First-principles data

| Crystal | Space group | Case | Theory | Remark | Result |
|---|---|---|---|---|---|
| CdK₂O₂ | Pbcn | Cd-on-K antisite defect | HSE06 | further charges may be stable | trap level Et − Ev (1-/1+) 2.65 eV; trap depth Ec − Et (1-/1+) 0.08 eV |
| zinc-blende GeSi | F-43m | Ni on Si's site | r2SCAN with HSE06 band edges | further charges may be stable | trap level Et − Ev (1-/0) 0.59 eV; trap depth Ec − Et (1-/0) 0.51 eV; trap level Et − Ev (2-/1-) 1.07 eV; trap depth Ec − Et (2-/1-) 0.03 eV |
| AgTeTl | Pnma | I-on-Te substitution | r2SCAN+rVV10 with HSE06 band edges | - | trap level Et − Ev (0/1+) 1.08 eV; trap depth Ec − Et (0/1+) 0.00 eV |
| KO₂Sc | R3̄m | O vacancy | r2SCAN with HSE06 band edges | further charges may be stable | trap level Et − Ev (1+/2+) 2.77 eV; trap depth Ec − Et (1+/2+) 2.60 eV; trap level Et − Ev (0/1+) 4.18 eV; trap depth Ec − Et (0/1+) 1.18 eV |
| GaPSeS3 | P1 | F on Se's site | DD-RSH-CAM | - | trap level Et − Ev (1-/1+) 2.06 eV; trap depth Ec − Et (1-/1+) 1.61 eV |
| ordered BeGe₀.₅Si₀.₅P₂ | I4̄ | As-on-Si substitution | DD-RSH-CAM | - | trap level Et − Ev (0/1+) 1.53 eV; trap depth Ec − Et (0/1+) 0.15 eV |
| DyNaSe₂ | R3̄m | H interstitial | r2SCAN+rVV10 with HSE06 band edges | 4f levels left out | trap level Et − Ev (1-/1+) 1.41 eV; trap depth Ec − Et (1-/1+) 1.21 eV |
| CdMg₅O₆ | C2/m | O self-interstitial | r2SCAN with HSE06 band edges | further charges may be stable | trap level Et − Ev (1-/0) 3.37 eV; trap depth Ec − Et (1-/0) 1.18 eV; trap level Et − Ev (2-/1-) 3.83 eV; trap depth Ec − Et (2-/1-) 0.73 eV |
| CuInSe₃Zr | Cmcm | Cu-on-Zr antisite defect | HSE06 | further charges may be stable | trap level Et − Ev (1-/0) 0.00 eV; trap depth Ec − Et (1-/0) 0.79 eV; trap level Et − Ev (2-/1-) 0.00 eV; trap depth Ec − Et (2-/1-) 0.79 eV; trap level Et − Ev (3-/2-) 0.00 eV; trap depth Ec − Et (3-/2-) 0.79 eV |
| AlLa₃MgS₇ | P6₃ | Sc-on-Mg substitution | r2SCAN with HSE06 band edges | - | trap level Et − Ev (0/1+) 2.67 eV; trap depth Ec − Et (0/1+) 0.70 eV |
| grossite monocalcium dialuminate | - | Si-on-Al substitution, 8f site at (0.16, 0.09, 0.8) | DD-RSH-CAM | - | trap level Et − Ev (1-/1+) 7.61 eV; trap depth Ec − Et (1-/1+) 0.68 eV |
| N₃NbSr₂ | C2/c | La-on-Sr substitution, 8f site at (0.23, 0.12, 0.42) | HSE06 | - | trap level Et − Ev (0/1+) 2.89 eV; trap depth Ec − Et (0/1+) 0.47 eV; trap level Et − Ev (1-/0) 3.10 eV; trap depth Ec − Et (1-/0) 0.26 eV |